{"compound": "BiSb", "space_group": "R3m", "method": "optB86b-vdW", "unit cell volume (hexagonal axes, 6 atoms) [Å³]": 199.6}
{"compound": "MnLaSbO6", "space_group": "P312, #149", "method": "DFT (r2SCAN)", "conventional cell volume [Å³]": 118.8, "number of atoms in the cell": 9}
{"compound": "Ir3Sb2Te9", "space_group": "Cmcm, #63", "method": "DFT (r2SCAN)", "conventional cell volume (Z = 4) [Å³]": 1696}
{"compound": "InFe15GdSi15O48", "space_group": "P1, #1", "method": "r2SCAN+U", "volume of the unit cell [Å³]": 900.0, "number of formula units Z": 1}
{"compound": "Cr2Ti2C3", "space_group": "C2/m, #12", "method": "SevenNet-l3i5 (machine-learned potential)", "cell volume [Å³]": 146.7, "number of formula units Z": 2, "volume per atom [Å³]": 10.48}
{"compound": "Ti3YO6", "space_group": "Ia-3, #206", "method": "r2SCAN+U", "volume of the unit cell [Å³]": 953.6, "number of formula units Z": 8, "volume per atom [Å³]": 11.92}
{"compound": "DyAuSn", "space_group": "F-43m", "method": "DFT (r2SCAN)", "volume of the conventional unit cell (Z = 4) [Å³]": 297.7}
{"compound": "HgSe", "space_group": "Cmc21", "method": "SOGGA", "volume of the unit cell [Å³]": 229.2, "number of atoms in the cell": 8}
{"compound": "Al5AsSb4", "space_group": "I-4", "method": "PET-OMat-S+D3(BJ) (machine-learned potential)", "cell volume V [Å³]": 554.2, "number of formula units Z": 2}
{"compound": "TiWC", "space_group": "I-4m2", "method": "PET-OMAD-S (machine-learned potential)", "cell volume V [Å³]": 150.9, "number of formula units Z": 4, "volume per atom [Å³]": 12.57}
{"compound": "zinc blende beryllium sulfide", "method": "r2SCAN+rVV10", "cell volume V (8 atoms) [Å³]": 114.7}
{"compound": "Ni3IrSc2", "space_group": "R-3m, #166", "method": "DFT (PBEsol)", "unit-cell volume (hexagonal axes) [Å³]": 251.0, "number of formula units Z": 3}
{"compound": "CuAgW2Nb4", "space_group": "R-3m, #166", "method": "DFT (PBEsol)", "unit cell volume (hexagonal axes) [Å³]": 393.3, "number of atoms in the cell": 24}
{"compound": "In2TaScAs2", "space_group": "F222, #22", "method": "SevenNet-l3i5 (machine-learned potential)", "unit cell volume (Z = 4) [Å³]": 471.5, "volume per atom [Å³]": 19.65}
{"compound": "AuTi3N", "space_group": "P63/mmc, #194", "method": "PET-OMat-S (machine-learned potential)", "unit cell volume (Z = 2) [Å³]": 142.1}
{"compound": "BaAsBr", "space_group": "Cc", "method": "SevenNet-l3i5 (machine-learned potential)", "unit cell volume (Z = 4) [Å³]": 412.0}
{"compound": "indium antimonate", "space_group": "F-43m, #216", "method": "DFT (r2SCAN)", "cell volume (Z = 4) [Å³]": 701.6, "volume per atom [Å³]": 29.23}
{"compound": "WTi2Si6", "space_group": "C222, #21", "method": "DFT (PBEsol)", "unit cell volume (18 atoms) [Å³]": 244.3, "volume per atom [Å³]": 13.57}
{"compound": "PtRu", "space_group": "P4/nmm, #129", "method": "DFT (LDA)", "volume of the unit cell (4 atoms) [Å³]": 55.92}
{"compound": "PtSnTiS6", "space_group": "Cm, #8", "method": "r2SCAN+rVV10", "unit-cell volume (Z = 2) [Å³]": 369.4, "volume per atom [Å³]": 20.52}
{"compound": "PtZrSi", "space_group": "Pnma, #62", "method": "DFT (PBE)", "cell volume [Å³]": 198.6, "number of atoms in the cell": 12}
{"compound": "Cs4Sr4AsPBi2", "space_group": "I4mm, #107", "method": "MACE-MPA-0+D3(BJ) (machine-learned potential)", "unit-cell volume (24 atoms) [Å³]": 1022}
{"compound": "In2BP3O12", "space_group": "P63/m, #176", "method": "AM05", "unit cell volume [Å³]": 464.4, "number of formula units Z": 2}
{"compound": "Lu3CN", "space_group": "C2/m, #12", "method": "hybrid DFT (HSE06)", "cell volume [Å³]": 353.0, "number of formula units Z": 4}
{"compound": "NiNd2O4", "space_group": "I4/mmm, #139", "method": "rigid-ion Morse (force field)", "unit cell volume [Å³]": 196.9, "number of atoms in the cell": 14}
{"compound": "NaO2Br", "space_group": "P21/c, #14", "method": "DFT (PBEsol)", "unit cell volume (Z = 4) [Å³]": 267.3}
{"compound": "MgBa3Ge2", "space_group": "Ibam, #72", "method": "MACE-MPA-0 (machine-learned potential)", "cell volume V (Z = 4) [Å³]": 873.6}
{"compound": "AlCuNiTi", "space_group": "P63mc, #186", "method": "DFT (r2SCAN)", "unit cell volume [Å³]": 107.5, "number of formula units Z": 2}
{"compound": "Mg2ZnCdHf2O8", "space_group": "Imm2", "method": "DFT (PBEsol)", "volume of the conventional unit cell [Å³]": 341.0, "number of formula units Z": 2}
{"compound": "rhombohedral AlBiO3", "method": "DFT (PBE)", "unit cell volume (hexagonal axes) [Å³]": 343.8, "number of atoms in the cell": 30, "volume per atom [Å³]": 11.46}
{"compound": "Al6GaZn", "space_group": "P4/mmm, #123", "method": "DFT (r2SCAN)", "cell volume [Å³]": 126.9, "number of formula units Z": 1}
{"compound": "Hf2ZrPb3O9", "space_group": "Pmm2, #25", "method": "r2SCAN+rVV10", "unit-cell volume (15 atoms) [Å³]": 213.8}